Simulation summary

| Formula | Space group | experimental value | Theory | Result |
|---|---|---|---|---|
| triclinic C22H18CuEr2N2O18 | P-1, no. 2 | - | r²SCAN+rVV10 | electrons per atom (filled shells, N 2p) 3.4; band centre from the valence band top (filled shells, N 2p) -5.16 eV; electrons per atom (filled shells, H 1s) 0.6; band centre from the valence band top (filled shells, H 1s) -5.81 eV; electrons per atom (filled shells, Er 5d) 1.1; band centre from the valence band top (filled shells, Er 5d) -4.69 eV |
| rhombohedral La4ScTe5 (lanthanum scandium telluride) | R-3m, no. 166 | - | r²SCAN+rVV10 | states at the Fermi level per eV per atom of its element (La 5d) 0.92; states at the Fermi level per eV per atom of its element (La 4f) 0.23; states at the Fermi level per eV per atom of its element (Sc 3d) 1.47; states at the Fermi level per eV per atom of its element (Te 5s) 0.006; states at the Fermi level per eV per atom of its element (Te 5p) 0.073 |
| CsLaP4O12 | P21 | - | HSEsol | calculated band gap 7.22 eV |
| Sr2PdPt3Ge4 | P-4m2 | - | DFT (r2SCAN) | bulk modulus 108 GPa |
| trigonal Ni2Cu intermetallic | P-3m1, no. 164 | - | DFT (r2SCAN) | interband ε2 (3 eV) 11; interband ε2 (5 eV) 4.1 |
| monoclinic Tl3PmSe3 (thallium promethium selenide) | P2_1/m, no. 11 | - | r²SCAN+rVV10 | electron density of states mass 0.55 m_e; effective density of conduction states at 300 K 1e+19 per cm³; distance to the next conduction band 0.00 eV; hole mass 0.50 m_e; hole density of states mass 1.1 m_e; effective density of valence states at 300 K 2.8e+19 per cm³ |
| tetragonal ordered Mg0.5Zn0.5O | I-42d, no. 122 | Mg0.5Zn0.5O (alloy): band gap = 4.5 eV (film) | hybrid DFT (HSE06) | calculated band gap 3.75 eV |
| CoIrB4 | Pmm2 | - | DFT (r2SCAN) | density 9.49 g/cm³; energy above competing phases 105 meV/atom; cohesive energy 6.18 eV/atom; states at Fermi level 0.38 per eV per atom |